Simulation summary

crystal & space group & case & theory & remark & result \\
\hline
monoclinic RbTaO3 & - & interstitial O, in the growth environment that most promotes this defect & r2SCAN with HSE06 band edges & - & E_f(q = +2, E_F = E_VBM) -0.06 eV; E_f(q = +1, E_F = E_VBM) 0.44 eV; E_f(q = 0, E_F = E_VBM) 1.53 eV; E_f(q = -1, E_F = E_VBM) 4.46 eV; E_f(q = -2, E_F = E_VBM) 7.12 eV \\
Cd3Te2Se & Cc, monoclinic & - & HSE06 & - & calculated minimum direct band gap 1.47 eV \\
Zn5Ga16O2N18 & Cm, monoclinic & - & r2SCAN & - & E_form -0.60 eV/atom \\
ZrPdPt4 & C2/m, monoclinic & - & r2SCAN & - & average Bader charge of Zr 1.92 e; average Bader charge of Pd -0.06 e; average Bader charge of Pt -0.46 e \\
non-crystalline N40O20Si40 & - & Bi atom occupying a Si site, average over sites & HSE06 & this method missed its lab check in oxides; a learned potential made the glass; only 1 of 6 sites gave a value & vertical trap level above the valence band edge for q = -1 → 0 0.34 eV; vertical transition level (-1 → 0), depth below the conduction band minimum 4.28 eV \\
IrPd2Al2Pb & P4/nmm, tetragonal & - & r2SCAN & - & magnetic moment per atom 0.00 μB/atom \\
LaMg3Bi3 & R-3, rhombohedral & missing La atom & r2SCAN+rVV10 with HSE06 band edges & - & (0/-1) acceptor level above the valence band 0.01 eV; (0/-1) acceptor level below the conduction band 1.03 eV; (-1/-2) double acceptor level above the valence band 0.05 eV; (-1/-2) double acceptor level below the conduction band 1.00 eV; (-2/-3) triple acceptor level above the valence band 0.11 eV; (-2/-3) triple acceptor level below the conduction band 0.93 eV \\
TlTi2Cl8 & P-1 & - & r2SCAN+U+rVV10 & - & electronic density of states N(E_F) with SO coupling 0.83 per eV per atom \\
Fe5Zn3Sb & I4/m, tetragonal & - & r2SCAN & - & mean atomic volume 14.4 Å^3/atom \\
YGG (Y3Ga5O12) & - & neutral missing O atom, oxygen-rich environment & r2SCAN & - & formation energy before geometry optimization 5.62 eV; ΔM_net 0.0 μB \\
LiLu2AgMg8S12 & Pm, monoclinic & - & HSE06 & - & calculated band-gap energy 3.02 eV \\
Lu3CuO5 & P2_1/m, monoclinic & - & r2SCAN & - & calculated band-gap energy 2.39 eV \\